Simulation summary

formula, space group, case, functional, result
VGa, Cmmm, -, r2SCAN meta-GGA, lowest zone-centre optic mode frequency (negative when imaginary) 180.9 cm^-1; linear CTE α_avg (300 K) 9.841 10⁻⁶/K; Grüneisen parameter at 300 K 1.702; Cp at 300 K 47.50 J/(mol K); entropy at 298.15 K 57.18 J/(mol K)
WMoPt2, Pmmm, -, r2SCAN meta-GGA, lowest zone-centre optic mode frequency (negative when imaginary) 95.43 cm^-1; linear CTE α_avg (300 K) 8.152 10⁻⁶/K; Grüneisen parameter at 300 K 2.827; Cp at 300 K 99.96 J/(mol K); entropy at 298.15 K 148.48 J/(mol K)
BaMg2As2, Fddd, -, DFT (PBEsol), lowest zone-centre optic mode frequency (negative when imaginary) 37.67 cm^-1; linear CTE α_avg (300 K) 13.36 10⁻⁶/K; Grüneisen parameter at 300 K 1.293; Cp at 300 K 118.85 J/(mol K); entropy at 298.15 K 183.50 J/(mol K)
SrAl2P2, P63/mmc, -, DFT (PBEsol), lowest zone-centre optic mode frequency (negative when imaginary) 52.04 cm^-1; linear CTE α_avg (300 K) 8.031 10⁻⁶/K; in-plane (⊥ c) coefficient of linear thermal expansion at 300 K 6.599 10⁻⁶/K; c-axis coefficient of thermal expansion (CTE) at 300 K 10.89 10⁻⁶/K; Grüneisen parameter at 300 K 0.999; Cp at 300 K 111.35 J/(mol K)
CdBeSe2, Cm, -, r2SCAN meta-GGA, lowest zone-centre optic mode frequency (negative when imaginary) 39.55 cm^-1; linear CTE α_avg (300 K) 6.880 10⁻⁶/K; Grüneisen parameter at 300 K 0.784; Cp at 300 K 89.72 J/(mol K); entropy at 298.15 K 130.60 J/(mol K)
BaMg2SbBi, P3m1, -, DFT (PBEsol), lowest zone-centre optic mode frequency (negative when imaginary) 59.56 cm^-1; linear CTE α_avg (300 K) 13.94 10⁻⁶/K; in-plane (⊥ c) coefficient of linear thermal expansion at 300 K 12.19 10⁻⁶/K; c-axis coefficient of thermal expansion (CTE) at 300 K 17.43 10⁻⁶/K; Grüneisen parameter at 300 K 1.275; Cp at 300 K 121.75 J/(mol K)
MgCd2S2Se, I-4m2, -, r2SCAN meta-GGA, lowest zone-centre optic mode frequency (negative when imaginary) 45.55 cm^-1; linear CTE α_avg (300 K) 4.694 10⁻⁶/K; Grüneisen parameter at 300 K 0.539; Cp at 300 K 138.66 J/(mol K); entropy at 298.15 K 208.02 J/(mol K)
MgMoN2, P63/mmc, at 6 GPa, DFT (PBEsol), lowest zone-centre optic mode frequency (negative when imaginary) 128.5 cm^-1; linear CTE α_avg (300 K) 4.842 10⁻⁶/K; in-plane (⊥ c) coefficient of linear thermal expansion at 300 K 4.595 10⁻⁶/K; c-axis coefficient of thermal expansion (CTE) at 300 K 5.335 10⁻⁶/K; Grüneisen parameter at 300 K 1.430; Cp at 300 K 66.44 J/(mol K)
half-Heusler LuPtBi, F-43m, -, r2SCAN meta-GGA, lowest zone-centre optic mode frequency (negative when imaginary) 116.9 cm^-1; linear CTE α_avg (300 K) 9.678 10⁻⁶/K; Grüneisen parameter at 300 K 1.801; Cp at 300 K 74.46 J/(mol K); entropy at 298.15 K 131.70 J/(mol K)
2H-CuGaO2, P63/mmc, -, DFT (PBEsol), lowest zone-centre optic mode frequency (negative when imaginary) 54.28 cm^-1; linear CTE α_avg (300 K) 6.732 10⁻⁶/K; in-plane (⊥ c) coefficient of linear thermal expansion at 300 K 9.227 10⁻⁶/K; c-axis coefficient of thermal expansion (CTE) at 300 K 1.742 10⁻⁶/K; Grüneisen parameter at 300 K 1.079; Cp at 300 K 78.20 J/(mol K)
Cd5STe4, I-4m2, -, r2SCAN meta-GGA, lowest zone-centre optic mode frequency (negative when imaginary) 30.34 cm^-1; linear CTE α_avg (300 K) 4.654 10⁻⁶/K; Grüneisen parameter at 300 K 0.503; Cp at 300 K 242.4 J/(mol K); entropy at 298.15 K 463.1 J/(mol K)
M'-LuTaO4, -, -, DFT (PBEsol), lowest zone-centre optic mode frequency (negative when imaginary) 100.0 cm^-1; linear CTE α_avg (300 K) 9.246 10⁻⁶/K; Grüneisen parameter at 300 K 1.435; Cp at 300 K 115.62 J/(mol K); entropy at 298.15 K 122.04 J/(mol K)